Computed values

- triclinic C17H11Cl2N3Zn (space group P-1): r2SCAN+rVV10 electron density of states mass 6.4 m_e, effective density of conduction states at 300 K 4e+20 per cm³, distance to the next conduction band 0.25 eV, hole mass 9.3 m_e, hole density of states mass 6.4 m_e, effective density of valence states at 300 K 4e+20 per cm³
- monoclinic AgAuC4S4O12F12 (space group C2/c): r2SCAN+rVV10 electron density of states mass 19 m_e, effective density of conduction states at 300 K 2.1e+21 per cm³, distance to the next conduction band 0.00 eV, hole mass 9.7 m_e, hole mass within layers 6.5 m_e, hole density of states mass 7.7 m_e
- MnNbF6 (space group Fm-3m): r2SCAN+U electron density of states mass 38 m_e, effective density of conduction states at 300 K 5.8e+21 per cm³, distance to the next conduction band of its spin 0.00 eV, hole mass 7.7 m_e, hole density of states mass 8.5 m_e, effective density of valence states at 300 K 6.2e+20 per cm³
- SrMo2O4(AsO4)2 (space group P21/c): r²SCAN electron density of states mass 5.1 m_e, effective density of conduction states at 300 K 2.9e+20 per cm³, distance to the next conduction band 0.00 eV, hole mass 10 m_e, hole density of states mass 14 m_e, effective density of valence states at 300 K 1.2e+21 per cm³
- rhombohedral CdTi(SO4)3 (space group R3c): r²SCAN electron density of states mass 14 m_e, effective density of conduction states at 300 K 1.3e+21 per cm³, distance to the next conduction band 0.00 eV, hole mass 13 m_e, hole density of states mass 20 m_e, effective density of valence states at 300 K 2.2e+21 per cm³
- tetragonal LiAgGa2Te4 (space group I-4): r2SCAN+rVV10 electron density of states mass 0.17 m_e, effective density of conduction states at 300 K 1.8e+18 per cm³, distance to the next conduction band 0.77 eV, hole mass 0.58 m_e, hole density of states mass 0.64 m_e, effective density of valence states at 300 K 1.3e+19 per cm³
- triclinic C12H38CuN16O12 (space group P-1): r2SCAN+rVV10 electron density of states mass 13 m_e, effective density of conduction states at 300 K 1.2e+21 per cm³, distance to the next conduction band of its spin 0.72 eV, distance to the conduction bottom of the other spin 0.68 eV, hole density of states mass 9.6 m_e, effective density of valence states at 300 K 7.5e+20 per cm³
- rhombohedral LiAgSr2Br6 (space group R3): r2SCAN+rVV10 electron density of states mass 0.37 m_e, effective density of conduction states at 300 K 5.7e+18 per cm³, distance to the next conduction band 1.69 eV, hole mass 3.5 m_e, hole density of states mass 9.0 m_e, effective density of valence states at 300 K 6.8e+20 per cm³